HSE predicts that a neutral O interstitial in Ag3MnP2O8 in P-1 (42-atom cell) has a largest displacement of a host atom of 0.401 Å. r²SCAN predicts that a neutral Ba self-interstitial in Ba5 Ga5 Sn1 in P-6m2, hexagonal (33-atom simulation cell) has a largest displacement of a host atom of 0.976 Å.